rVV10 gives a nanosheet of Ta<sub>2</sub>S in No. 129 (N = 2 layers) a cleavage energy E<sub>cl</sub> of 0.71 J/m2.
r2SCAN+rVV10 gives a nanosheet of PtSn<sub>2</sub>Se<sub>6</sub> in No. 148 (1 layer thick) a cleavage energy E<sub>cl</sub> of 0.28 J/m2.
r2SCAN+D3(BJ) gives a nanosheet of PtHf<sub>3</sub>S<sub>8</sub> in No. 10 (1 layer thick) a cleavage energy E<sub>cl</sub> of 0.33 J/m2.
r2SCAN+D3(BJ) predicts that a sheet of In2Ga4Te3S3 in Cm (2 layers) has a cleavage energy E<sub>cl</sub> of 0.31 J/m2.
HSE06+D3 predicts that a nanosheet of GaInSeTe in No. 186 (N = 2 layers) has a cleavage energy E<sub>cl</sub> of 0.20 J/m2.
rVV10 gives a nanosheet of 3R-InSe (1 layer thick) a cleavage energy E<sub>cl</sub> of 0.32 J/m2.
rVV10 gives a nanosheet of ScTeI in No. 156 (1 layer thick) a cleavage energy E<sub>cl</sub> of 0.34 J/m2.
rVV10 predicts that a nanosheet of WSSe in No. 51 (N = 4 layers) has a cleavage energy E<sub>cl</sub> of 0.49 J/m2.
optPBE-vdW gives a nanosheet of Ta<sub>2</sub>HfTe<sub>6</sub> in No. 12 (N = 2 layers) a cleavage energy E<sub>cl</sub> of 0.36 J/m2.
rVV10 predicts that a nanosheet of LiCN<sub>4</sub>H<sub>2</sub>O in No. 2 (N = 2 layers) has a cleavage energy E<sub>cl</sub> of 0.75 J/m2.
rVV10 predicts that a nanosheet of SnTaSe<sub>4</sub> in No. 12 (N = 3 layers) has a cleavage energy E<sub>cl</sub> of 0.42 J/m2.
LDA predicts that a nanosheet of GeSeTe in No. 156 (N = 4 layers) has a cleavage energy E<sub>cl</sub> of 0.33 J/m2.
LDA predicts that a nanosheet of InSbGeTe<sub>4</sub> in No. 160 (1 layer thick) has a cleavage energy E<sub>cl</sub> of 0.31 J/m2.
r2SCAN+D3(BJ) gives a nanosheet of Ge<sub>2</sub>PtS<sub>2</sub>Te<sub>2</sub> in No. 12 (N = 3 layers) a cleavage energy E<sub>cl</sub> of 0.40 J/m2.
SevenNet-l3i5+D3(BJ) (machine-learned potential) predicts that a nanosheet of HfP<sub>2</sub>O<sub>6</sub>F<sub>2</sub> in No. 164 (N = 2 layers) has a cleavage energy E<sub>cl</sub> of 0.30 J/m2.
r2SCAN+D3(BJ) predicts that a nanosheet of SnPd<sub>5</sub>Se<sub>2</sub> in No. 139 (1 layer thick) has a cleavage energy E<sub>cl</sub> of 0.66 J/m2.